Computed values

Calculations on the TlSbTe₂(0001) [R3̄m]/BaI₂(001) [Pnma] interface with r2SCAN+rVV10 yield a work of separation of 0.294 J/m2, a smallest cross-interface atomic separation of 3.32 Å and an interfacial dipole of 0.00775 eV.

Calculations on the Ba₃P₄(010) [Fdd2]/Sr₂NBr(0001) [R3̄m] interface, fit 2 with r2SCAN+rVV10 yield a work of separation of 0.444 J/m2, a smallest cross-interface atomic separation of 3.07 Å and an interfacial dipole of -0.963 eV.